Experiment gives CuI (F-43m) a linear thermal expansion coefficient of 19.2 10⁻⁶/K and a heat capacity of 54.1 J/(mol K) (298 K).
Task: estimate the GGA-PBEsol result for wurtzite CuI.
Answer: lowest zone-center optical phonon frequency (negative if imaginary) 38.50 cm-1, mean linear expansion coefficient α at 300 K 13.86 10⁻⁶/K, linear thermal expansivity normal to the c-axis at 300 K 14.11 10⁻⁶/K, CTE ∥ c at 300 K 13.35 10⁻⁶/K, overall Grueneisen parameter (T = 300 K) 1.310 and isobaric heat capacity at 300 K 49.36 J/(mol K)

Task: estimate the GGA-PBEsol result for B1 SrTe.
Answer: mean linear expansion coefficient α at 300 K 15.21 10⁻⁶/K, overall Grueneisen parameter (T = 300 K) 1.451, isobaric heat capacity at 300 K 49.90 J/(mol K) and S_298.15 91.54 J/(mol K)

Q: What does PBEsol, quasi-harmonic to first order, at constant pressure, with the electrons' part, if any give for Sr2La2Sb3 [I213]?
A: The constant-pressure heat capacity at 300 K calculated with PBEsol is 178.5 J/(mol K).

Q: What does PET-OMAD-S (machine-learned potential) give for Hf$_2$TaC$_2$N [P$\bar{3}$m1]?
A: The S_298.15 is 123.24 J/(mol K).

Experimentally, GeO2 (crII, P42/mnm) at ambient pressure has a heat capacity of 50.166 J/(mol K) (298.15 K). Experimentally, GeO2 (rutile, P42/mnm) at ambient pressure has a Grüneisen parameter of 1.166 (293 K, thermal, from Hill average bulk modulus, ultrasonic pulse). Experimentally, GeO2 (tetragonal, P42/mnm) at ambient pressure has a linear thermal expansion coefficient of 4.51 10⁻⁶/K (300 K, directional average), a linear thermal expansion coefficient of 7.01 10⁻⁶/K (in the basal plane, 300 K) and a linear thermal expansion coefficient of 1.61 10⁻⁶/K (along c, 300 K).
Task: estimate the PET-OMAD-S (machine-learned potential) result for rutile GeO$_2$ [P4$_2$/mnm] (under 4 GPa pressure).
Answer: lowest zone-center optical phonon frequency (negative if imaginary) 108.1 cm-1, mean linear expansion coefficient α at 300 K 4.474 10⁻⁶/K, linear thermal expansivity normal to the c-axis at 300 K 5.890 10⁻⁶/K, CTE ∥ c at 300 K 1.642 10⁻⁶/K, overall Grueneisen parameter (T = 300 K) 1.051 and isobaric heat capacity at 300 K 51.72 J/(mol K)

Q: What does PBEsol, quasi-harmonic to first order, at constant pressure, with the electrons' part, if any give for CaSn$_3$ [Pm$\bar{3}$m]?
A: The constant-pressure heat capacity at 300 K calculated with PBEsol is 102.4 J/(mol K).

In the lab, HfC (Fm-3m) shows a linear thermal expansion coefficient of 6.3 10⁻⁶/K (ceramic, mean up to the given temperature), a heat capacity of 34.4 J/(mol K) (298.15 K) and a standard entropy of 39.5 J/(mol K) (cubic, 298 K).
Task: estimate the GGA-PBEsol result for rock-salt HfC [Fm-3m].
Answer: mean linear expansion coefficient α at 300 K 5.345 10⁻⁶/K, overall Grueneisen parameter (T = 300 K) 1.603, isobaric heat capacity at 300 K 37.88 J/(mol K) and S_298.15 38.84 J/(mol K)

Task: estimate the PET-OMAD-S (machine-learned potential) result for LiZnN [F-43m].
Answer: lowest zone-center optical phonon frequency (negative if imaginary) 342.2 cm-1, mean linear expansion coefficient α at 300 K 13.89 10⁻⁶/K, overall Grueneisen parameter (T = 300 K) 1.539, isobaric heat capacity at 300 K 58.44 J/(mol K) and S_298.15 54.03 J/(mol K)

Task: estimate the GGA-PBEsol result for SrGa$_2$ [P6/mmm].
Answer: lowest zone-center optical phonon frequency (negative if imaginary) 76.11 cm-1, mean linear expansion coefficient α at 300 K 15.43 10⁻⁶/K, linear thermal expansivity normal to the c-axis at 300 K 13.86 10⁻⁶/K, CTE ∥ c at 300 K 18.56 10⁻⁶/K, overall Grueneisen parameter (T = 300 K) 1.289 and isobaric heat capacity at 300 K 74.64 J/(mol K)

Q: What does PBEsol, quasi-harmonic to first order, at constant pressure, with the electrons' part, if any give for NaZr$_2$NbN$_4$ [Cmmm]?
A: The constant-pressure heat capacity at 300 K calculated with PBEsol is 160.8 J/(mol K).

Q: What does PET-OMAD-S (machine-learned potential) give for ZnGeN2 [R3m]?
A: The lowest zone-center optical phonon frequency (negative if imaginary) is 120.1 cm-1, the mean linear expansion coefficient α at 300 K is 5.065 10⁻⁶/K, the linear thermal expansivity normal to the c-axis at 300 K is 2.961 10⁻⁶/K, the CTE ∥ c at 300 K is 9.274 10⁻⁶/K, the overall Grueneisen parameter (T = 300 K) is 0.904 and the isobaric heat capacity at 300 K is 73.84 J/(mol K).

In experiments on Ga (Cmce), the linear thermal expansion coefficient is 18 10⁻⁶/K (A11), the Grüneisen parameter is 1.5 (orthorhombic, 293 K, approximate), the heat capacity is 26 J/(mol K) (orthorhombic, 273 to 297 K) and the standard entropy is 41.1 J/(mol K) (orthorhombic, 298 K, marked uncertain).
Q: What does GGA-PBEsol give for Ga-I?
A: The mean linear expansion coefficient α at 300 K is 18.99 10⁻⁶/K, the overall Grueneisen parameter (T = 300 K) is 1.654, the isobaric heat capacity at 300 K is 24.84 J/(mol K) and the S_298.15 is 40.72 J/(mol K).

When Sn (I41/amd) is measured, the Grüneisen parameter is 2.1 and the heat capacity is 25.8 J/(mol K) (291 K). When Sn (body-centered tetragonal, I41/amd) is measured, the linear thermal expansion coefficient is 22 10⁻⁶/K (293 K). When Sn (white tin (tetragonal), I41/amd) is measured, the linear thermal expansion coefficient is 15.45 10⁻⁶/K (single crystal, in the basal plane, 293 K). When Sn (β, I41/amd) is measured, the linear thermal expansion coefficient is 30.5 10⁻⁶/K (single crystal, along c, 293 K).
Task: estimate the GGA-PBEsol result for lonsdaleite-type Sn.
Answer: lowest zone-center optical phonon frequency (negative if imaginary) 24.88 cm-1, mean linear expansion coefficient α at 300 K 4.625 10⁻⁶/K, linear thermal expansivity normal to the c-axis at 300 K 4.117 10⁻⁶/K, CTE ∥ c at 300 K 5.639 10⁻⁶/K, overall Grueneisen parameter (T = 300 K) 0.509 and isobaric heat capacity at 300 K 24.24 J/(mol K)

Q: What does a learned potential, quasi-harmonic to first order, at constant pressure, on a structure that the potential relaxed and DFT didn't give for Y$_3$Pt$_5$Al$_6$ [Immm]?
A: The C$_p$ at 300 K (MLIP) is 326 J/(mol K).

In experiments on Rh (Fm-3m), the linear thermal expansion coefficient is 8.4 10⁻⁶/K (fcc, 298 K), the Grüneisen parameter is 2.26, the heat capacity is 25.1 J/(mol K) (293 K) and the standard entropy is 31.51 J/(mol K) (fcc, 298.15 K).
Task: estimate the GGA-PBEsol result for fcc Rh.
Answer: mean linear expansion coefficient α at 300 K 7.691 10⁻⁶/K, overall Grueneisen parameter (T = 300 K) 2.293, isobaric heat capacity at 300 K 24.68 J/(mol K) and S_298.15 30.67 J/(mol K)

Q: What does GGA-PBEsol give for GaBAs$_2$ [R3m]?
A: The lowest zone-center optical phonon frequency (negative if imaginary) is 81.43 cm-1, the mean linear expansion coefficient α at 300 K is 6.168 10⁻⁶/K, the linear thermal expansivity normal to the c-axis at 300 K is 6.636 10⁻⁶/K, the CTE ∥ c at 300 K is 5.232 10⁻⁶/K, the overall Grueneisen parameter (T = 300 K) is 0.867 and the isobaric heat capacity at 300 K is 84.80 J/(mol K).